When YZnAsO (P4/nmm, #129) is calculated with r2SCAN+rVV10, the bulk modulus is 86 GPa.

We ran SevenNet-0 (machine-learned potential) on Ag$_2$CuRu$_2$ (I4/mmm, #139) and found that its bulk modulus is 130 GPa.

When Y$_2$Ni$_4$SnSi$_3$ (Amm2, #38) is calculated with PET-OMat-S (machine-learned potential), the bulk modulus is 123 GPa.

We ran r²SCAN on Pd$_6$AuZn$_2$ (Fmmm, #69) and found that its bulk modulus is 168 GPa.

We ran r²SCAN on ScCoAl$_3$ (Pnma, #62) and found that its bulk modulus is 107 GPa.

We ran r²SCAN on CoCu2Al7 (P4/mnc) and found that its bulk modulus is 124 GPa.

We ran MACE-MPA-0 (machine-learned potential) on LaAgO (P4/nmm, #129) and found that its bulk modulus is 53 GPa.

We ran r²SCAN on Co$_3$Ga (P4/mmm, #123) and found that its bulk modulus is 187 GPa.

When La$_6$PdSe$_5$ (C2/m, #12) is calculated with r2SCAN+rVV10, the bulk modulus is 72 GPa.

When NbMn$_4$P$_2$ (P4$_2$/mnm, #136) is calculated with r²SCAN, the bulk modulus is 153 GPa.

We ran r²SCAN on Y$_3$RhPd$_2$ (Cmmm, #65) and found that its bulk modulus is 102 GPa.

When Sn2AsS (R-3m) is calculated with r²SCAN, the bulk modulus is 64 GPa.